formula	space group	system	theory	result
monoclinic O6 Si2 Ti1	No. 15	(100) surface plane, outermost layer 2 O, subsurface Si and, on the other side, outermost layer O, subsurface Ti	r2SCAN	γ_avg 0.70 J m⁻²; E − E_VBM of occupied surface states 0.39 eV; average isotropic surface stress (positive = tensile) 0.2 N/m
monoclinic Ag1 Ge1 P3 Si1	No. 8	(100) surface plane, outermost layer AgP, subsurface Si and, on the other side, outermost layer Ge, subsurface P	r2SCAN	γ_avg 0.78 J m⁻²; average isotropic surface stress (positive = tensile) 2.2 N/m